Within r2SCAN+D3(BJ), 2H-tin(IV) sulfide in P-3m1, No. 164 (-2% [1-100] uniaxial strain) is found to have an E_strain of 3.746 meV per atom and a σ_uniaxial (tensile > 0) of -2.584 GPa.

a HfO2(101) (P42/nmc)/Pd(111) (Fm-3m) junction was studied in r2SCAN+rVV10 (remark: an idealized interface; this method failed its lab check), where its inverse interfacial capacitance density at fixed ionic positions equals 0.1 m²/F and its clamped-ion EOT penalty equals 0.0 Å.

BaIrSiO6 in P312, No. 149 (-2% [11-20] uniaxial strain) was studied in PBEsol+SOC, where its magnetization M equals 0.03 μ_B/atom.

Within HSE06, ZnSi36C36 in P-3m1 is found to have a calculated bandgap energy of 0.52 eV.

Within r2SCAN+rVV10 shifted to the HSE06 gap, CmH2I in R-3m is found to have a n(0) of 2.39, a high-frequency dielectric constant of 5.69, a n(589 nm) of 2.51, an optical anisotropy Δn in the long-wavelength limit of 0.042, a Δn at 589 nm of 0.069 and a direct absorption onset at α = 1 μm⁻¹ of 3.06 eV.

Within r²SCAN, BaVO3 in R-3m, No. 166 is found to have a rigidity modulus of 61 GPa and a modulus of elasticity of 157 GPa.

Within PET-MAD-S 1.6+D3(BJ) (machine-learned potential), ScGaAlN3 in I4mm, No. 107 is found to have a ΔEf of -1.31 eV atom⁻¹.

Sn4GeS5 in I4, No. 79 was studied in r2SCAN shifted to the HSE06 gap, where its index of refraction at 589 nm for light polarized perpendicular to the c-axis equals 4.97 and its nc(589 nm) equals 4.50.

Within r2SCAN+rVV10, Ba2LaGeS5 in Cmc21, No. 36 is found to have an abs(CQ) for Ge of 45.1 MHz and a frequency of the uppermost Ge NQR line of 7.46 MHz.

Cr2HfZrTa2C6 in Pmm2, No. 25 (1/1 SL) was studied in SevenNet-0 (machine-learned potential), where its polycrystalline shear modulus in the Voigt-Reuss-Hill approximation equals 117.7 GPa, its Hill Young's modulus EH equals 305.7 GPa, its νH equals 0.299, its aggregate compressional wave velocity VP equals 6.382 km s⁻¹, its speed of sound (shear waves, polycrystal) equals 3.420 km s⁻¹ and its Debye temperature from elastic constants equals 509.6 K.

Within r²SCAN, sulvanite (Cu3VS4) is found to have a high-frequency dielectric constant of 6.84, an ε_ionic of 0.35, an optical index n of 2.61, a birefringence magnitude of 0.000, a R (below Eg) of 0.200 and an electronic contribution to the polarizability of 24.5 Å³ per formula unit.

C6H4BrNO3 in P21/c, No. 14 was studied in r2SCAN + spin-orbit coupling, where its valence-band spin splitting equals 0.00 meV, its valence-band spin-splitting coefficient α equals 0.00 eV Å, its conduction-electron spin splitting equals 0.00 meV and its coefficient α of the linear-in-k spin splitting in the conduction band equals 0.00 eV Å.